Calculated properties

We ran PET-OMat-S (machine-learned potential) on Zr2Ru3PtSi2Ge (Amm2) and found that its compression modulus is 194 GPa.
When YRhO3 (Cmcm) is calculated with r²SCAN, the compression modulus is 216 GPa.
When laurionite (Pb(OH)Cl) is calculated with r²SCAN, the compression modulus is 33 GPa.
We ran r²SCAN on ordered Mg0.8Zn0.2O (C2/m) and found that its compression modulus is 171 GPa.
When ordered Ba0.5Sr0.5Sn2 (P2/m) is calculated with r²SCAN, the compression modulus is 38 GPa.
When Hf2V3Al (R-3m) is calculated with r²SCAN, the compression modulus is 113 GPa.
We ran r²SCAN on YRuIn3 (Pm-3m) and found that its compression modulus is 99 GPa.
We ran r²SCAN on MgZrCoIr (F-43m) and found that its compression modulus is 146 GPa.